rhombohedral C2Nb3 (R-3c) | r2SCAN | Im ε_inter at ħω = 3 eV: 15 | Im ε_inter at ħω = 5 eV: 11
tetragonal Ba2Cl2MgS2 (I4/mmm) | r2SCAN+rVV10 shifted to the HSE06 gap | refractive index in the long-wavelength limit: 1.98 | electronic dielectric constant: 3.91 | real refractive index (589 nm): 2.03 | long-wavelength Δn: 0.012 | birefringence Δn at 589 nm: 0.010 | Abbe's number: 25
triclinic B4Dy2O9 (P-1) | r2SCAN | elastic stiffness constant C44: 105 GPa | elastic stiffness constant C55: 90.4 GPa | elastic stiffness constant C66: 97.1 GPa | elastic stiffness constant C14: -28.2 GPa | elastic stiffness constant C15: -21.1 GPa | elastic stiffness constant C16: 14.6 GPa
CaZnO2 (Pnma) | r2SCAN | me* along b: 0.34 m_0 | me* along a: 0.37 m_0 | electron effective mass along [001]: 0.43 m_0
cubic FeMgO6Sr2 (Fm-3m) | r2SCAN+U | main component Vzz of the EFG tensor at Sr: 0.00 ×10²¹ V/m² | main component Vzz of the EFG tensor at Mg: 0.00 ×10²¹ V/m² | main component Vzz of the EFG tensor at Fe: 0.00 ×10²¹ V/m² | main component Vzz of the EFG tensor at O: 7.21 ×10²¹ V/m² | electric field gradient asymmetry η at the oxygen nucleus: 0.00 | magnitude of the O quadrupole coupling constant: 4.47 MHz
LaCoGeSi2 (I4mm) | r2SCAN | Im ε_inter at ħω = 3 eV: 15 | Im ε_inter at ħω = 5 eV: 11
tetragonal Au6GaIn (P4/mmm) | r2SCAN | unscreened Drude plasma frequency ħω_p: 7.61 eV | smallest principal value of unscreened ħω_p: 7.47 eV | localized surface plasmon resonance quality factor −ε1/ε2 at 633 nm: 1.3 | fraction of incident sunlight absorbed by an opaque specimen: 24 % | T_vis of a 10 nm film: 37 % | bandwidth of hyperbolic dispersion: 0.00 eV
tetragonal HfNbRu2 (P4/mmm) | r2SCAN | hafnium 5d occupation number per atom: 2.9 | DOS-weighted average of E − EF over occupied Hf 5d states: -3.50 eV | niobium 4d occupation number per atom: 4.0 | DOS-weighted average of E − EF over occupied Nb 4d states: -3.42 eV | ruthenium 4d occupation number per atom: 7.3 | DOS-weighted average of E − EF over occupied Ru 4d states: -3.39 eV